First-principles data

r2SCAN gives AuCaF₆ in #2 an elastic constant C24 of 0.3 GPa, an elastic constant C25 of 1.9 GPa, an elastic constant C26 of 6.1 GPa, an elastic constant C34 of 20.1 GPa, an elastic constant C35 of -3.7 GPa and an elastic constant C36 of 2.3 GPa.
r2SCAN gives HfRe₂Ta in #225 a heat of formation of -0.4 eV per atom.
r2SCAN+U predicts that Co3AlO6 in C2/m has a ⟨V_Bader⟩(Co) of 8.4 Å^3, a ⟨V_Bader⟩(Al) of 3.1 Å^3 and a ⟨V_Bader⟩(O) of 11.5 Å^3.
r2SCAN+U predicts that LaCrTeO6 in P-31c has an electron effective mass in the ab plane of 1.1 m₀ and a me* along c of 2.7 m₀.
DD-RSH-CAM predicts that As₂F₂O₆Ti in #164 has a theoretical band gap of 6.6 eV.
r2SCAN gives MgZn2Te3 in Cc an average volume per atom of 30 Å³/atom.
r2SCAN+rVV10 gives Bi₂SrZn (1 1 8) in #139 a WF of 3.5 eV.
MS2 gives Mg4TeS3 in P-43m (remark: doubtful: it includes the strain energy of another functional's geometry) an energy relative to the composition-weighted average of MgTe and MgS in their F4̄3m forms of 48.16 meV atom⁻¹.